First-principles data

DFT (r2SCAN) gives CuCoO3 (R-3) a mass per unit volume of 6.33 g cm⁻³, an E_hull (compound itself excluded from the hull) of 7 meV atom⁻¹ and a cohesive energy per atom of 4.41 eV per atom.
DFT (r2SCAN) predicts that RbCu6Sb2 (R-3m) has a mass per unit volume of 6.13 g cm⁻³, an E_hull (compound itself excluded from the hull) of 98 meV atom⁻¹, a cohesive energy per atom of 3.29 eV per atom and a total DOS at the Fermi energy of 0.21 per eV per atom.
r2SCAN+rVV10 gives HfZrO2S2 (P4mm) a mass per unit volume of 7.48 g cm⁻³, an E_hull (compound itself excluded from the hull) of 20 meV atom⁻¹ and a cohesive energy per atom of 6.92 eV per atom.
DFT-PBE gives CsSbF6 (Fm-3m) a mass per unit volume of 2.52 g cm⁻³, an E_hull (compound itself excluded from the hull) of 6 meV atom⁻¹ and a cohesive energy per atom of 3.86 eV per atom.